Formula & Space group & Case & Method & Result \\
\hline
Rh$_2$Ru & P-3m1 & - & HISS & density of states within about 0.2 eV of the Fermi level 0.741 states/eV per atom; mean Fermi velocity 7.402 10⁵ m/s \\
O$_6$PdPt$_2$Sr & Cmmm & ε$_{biax}$ = +3% in the (100) plane & SOGGA & density of states within about 0.2 eV of the Fermi level 0.301 states/eV per atom; energy relative to the unstrained cell 18.02 meV/atom; mean in-plane stress, positive in tension 7.717 GPa \\
Zr3TiNb2Ge4 & Amm2 & - & r²SCAN+SOC & density of states within about 0.2 eV of the Fermi level 0.444 states/eV per atom \\
C$_2$GeSi$_2$Sn & P3m1 & - & HSE & density of states within about 0.2 eV of the Fermi level 0.095 states/eV per atom \\
Y2Cr2C3 & C2/m & +1% biaxial strain in the (001) plane & r²SCAN+rVV10+SOC & density of states within about 0.2 eV of the Fermi level 0.638 states/eV per atom \\
Sc2NbMo3 & R-3m & - & GGA-PBEsol & density of states within about 0.2 eV of the Fermi level 1.259 states/eV per atom; shear modulus (Hill average) 46.33 GPa; Young's modulus (Hill average) 126.7 GPa; elastic constant C11 230.0 GPa; elastic constant C12 134.6 GPa; elastic constant C13 117.9 GPa \\
Pd3Si2 & R-3m & +2.4% biaxial strain in the (0001) plane & GGA-PBEsol & density of states within about 0.2 eV of the Fermi level 0.503 states/eV per atom; mean in-plane stress, positive in tension 5.117 GPa \\
Hf$_3$V & Cmcm & - & vdW-DF2 & density of states within about 0.2 eV of the Fermi level 1.236 states/eV per atom \\
Cu$_2$GeSb$_2$Sr & P-3m1 & ε$_{biax}$ = +2% in the (0001) plane & TM & density of states within about 0.2 eV of the Fermi level 0.145 states/eV per atom \\
NbTe$_2$ & R3m & - & LDA & density of states within about 0.2 eV of the Fermi level 0.901 states/eV per atom; mean Fermi velocity 2.531 10⁵ m/s \\
C$_3$Hf$_2$V(001) surface & I4/mmm & film 13.3 angstroms in thickness & HSE & density of states within about 0.2 eV of the Fermi level 0.205 states/eV per atom \\
CaGaSn$_4$ & Immm & - & GGA-PBEsol & density of states within about 0.2 eV of the Fermi level 0.447 states/eV per atom \\